| Crystal | Space group | Method | Result |
|---|---|---|---|
| KNpO3 | Pm-3m | PBE | unit cell volume (Z = 1) 79.30 Å³ |
| lithium trivanadate (LiV3O8) | P21/m | BEEF-vdW | unit cell volume 284.9 Å³; number of atoms in the cell 24 |
| rock-salt ScN | Fm-3m | RPBE | unit cell volume (8 atoms) 93.89 Å³; volume per atom 11.74 Å³ |
| carbon (C) | Fd-3m | PBEsol | unit cell volume (8 atoms) 44.99 Å³ |
| PtIr2O6 | Pnnm | r2SCAN | unit cell volume 192.6 Å³; number of formula units Z 2; volume per atom 10.70 Å³ |
| Mg3S2Se | Cc | TM | unit cell volume (24 atoms) 563.5 Å³ |
| NaYbS2 | R-3m | PBE+D3 | unit cell volume (hexagonal axes, 12 atoms) 256.1 Å³; volume per atom 21.34 Å³ |
| tetragonal barium molybdate(VI) | - | vdW-DF-cx | unit cell volume 396.0 Å³; number of atoms in the cell 24; volume per atom 16.50 Å³ |
| Sc5Fe4Cu | P4/mmm | PBEsol | unit cell volume (10 atoms) 150.6 Å³; volume per atom 15.06 Å³ |
| ordered Mg0.25Zn0.75Se | P-43m | r²SCAN+rVV10 | unit cell volume (8 atoms) 186.6 Å³; volume per atom 23.32 Å³ |
| MgZn4SSe4 | R3m | PBEsol | unit cell volume (hexagonal axes) 671.9 Å³; number of atoms in the cell 30 |
| BaSr2Ca4 | P3m1 | r2SCAN | unit cell volume 351.0 Å³; number of formula units Z 1; volume per atom 50.14 Å³ |